Calculated properties

P3 V2 W15 [Amm2] was studied in r²SCAN, where its formation enthalpy equals -0.2 eV atom⁻¹. Within r²SCAN+rVV10, Br1 Ca2 Cl1 F2 [P4mm] is found to have a ρ of 3.55 g/cm3, an E_hull (compound itself excluded from the hull) of 6 meV/atom and an E_coh per atom of 4.95 eV atom⁻¹. Within r²SCAN, LaRu3Be2 [P6/mmm] is found to have a net magnetization of 0.0 μB/atom. Mo3 Ta1 [P4/mmm] was studied in DFT-LDA (remark: doubtful), where its DOS within ~0.2 eV of E_F equals 0.520 states/eV per atom.